First-principles data

Q: What does r²SCAN give for HfTa2Pd9 [I4/mmm]?
A: The interband ε_2 at 0.5 eV is 10, the interband ε_2 at 0.75 eV is 7.9, the interband ε_2 at 1 eV is 13, the interband ε_2 at 1.25 eV is 19, the interband ε_2 at 1.5 eV is 20 and the interband ε_2 at 2 eV is 22.

Q: What does r²SCAN give for W2C [Pnnm]?
A: The average net Bader charge per W atom is 0.87 e and the average net Bader charge per C atom is -1.75 e.